Computed values

| Formula | Symmetry | Theory | Result |
|---|---|---|---|
| Fr2NaAcI6 | Fm-3m | r2SCAN + SOC | spin-splitting energy ΔE (VB) 0.00 meV; α (VB spin splitting) 0.00 eV Å; conduction band spin-splitting energy 0.00 meV; spin-splitting strength α in the conduction band 0.00 eV Å |
| BaInF5 | P212121 | r2SCAN + SOC | spin-splitting energy ΔE (VB) 0.00 meV; conduction band spin-splitting energy 0.00 meV |
| NbHTeS | R3m | r2SCAN + SOC | spin-splitting energy ΔE (VB) 190 meV; conduction band spin-splitting energy 28 meV |
| LiTl2InCl6 | Fm-3m | r2SCAN + SOC | spin-splitting energy ΔE (VB) 0.00 meV; α (VB spin splitting) 0.00 eV Å; conduction band spin-splitting energy 0.00 meV; spin-splitting strength α in the conduction band 0.00 eV Å |
| AgSeH | Ama2 | r2SCAN + SOC | spin-splitting energy ΔE (VB) 0.00 meV; α (VB spin splitting) 0.10 eV Å; conduction band spin-splitting energy 0.00 meV; spin-splitting strength α in the conduction band 0.10 eV Å |
| Ba2Ge5Si3O18 | P-6 | r2SCAN + SOC | spin-splitting energy ΔE (VB) 1 meV; conduction band spin-splitting energy 0.00 meV |
| Cs2Ba(O2)2 | I-42d | r2SCAN + SOC | spin-splitting energy ΔE (VB) 25 meV; conduction band spin-splitting energy 0.00 meV |
| SrY2Se4 | Pnma | r2SCAN + SOC | spin-splitting energy ΔE (VB) 0.00 meV; α (VB spin splitting) 0.00 eV Å; conduction band spin-splitting energy 0.00 meV; spin-splitting strength α in the conduction band 0.00 eV Å |
| Rb2NaCaBr5 | Cmc2_1 | r2SCAN + SOC | spin-splitting energy ΔE (VB) 15 meV; α (VB spin splitting) 0.21 eV Å; conduction band spin-splitting energy 0.00 meV |
| KBaPSe4 | Pnma | r2SCAN + SOC | spin-splitting energy ΔE (VB) 0.00 meV; α (VB spin splitting) 0.00 eV Å; conduction band spin-splitting energy 0.00 meV; spin-splitting strength α in the conduction band 0.00 eV Å |
| RbB3N2H12 | P2_1/c | r2SCAN + SOC | spin-splitting energy ΔE (VB) 0.00 meV; α (VB spin splitting) 0.00 eV Å; conduction band spin-splitting energy 0.00 meV; spin-splitting strength α in the conduction band 0.00 eV Å |
| lead titanate (PbTiO3) | C2/m | r2SCAN + SOC | spin-splitting energy ΔE (VB) 0.00 meV; α (VB spin splitting) 0.00 eV Å; conduction band spin-splitting energy 0.00 meV; spin-splitting strength α in the conduction band 0.00 eV Å |